Computed values

Ge2Sb2SeTe4 (Cm) by MACE-MPA-0 (machine-learned potential) → cell volume V (18 atoms) 568.6 Å³, volume per atom 31.59 Å³
WAl5 (P6322) by EAM (force field) → volume of the unit cell (12 atoms) 202.7 Å³, volume per atom 16.89 Å³